Simulation summary

WMo [Imma] by EAM (force field) → unit cell volume 127.0 Å³, number of formula units Z 4
SiGeO4 [Pnc2] by rMS-RPBEl → unit cell volume 103.1 Å³, number of atoms in the cell 12